Computed values

## glassy SiN1.333, electrons trapped by the film itself, ⟨…⟩ over sites
HSE results
remark: this method failed its lab check in oxides; a learned potential made the glass
effective on-site correlation energy U at charge -1: -0.03 eV

## KBaSb (F-43m, #216)
SOGGA results
Hill-averaged shear modulus G_H: 9.64 GPa
VRH-averaged elastic modulus E: 25.08 GPa
C11: 36.70 GPa
C12: 13.22 GPa
C44: 8.45 GPa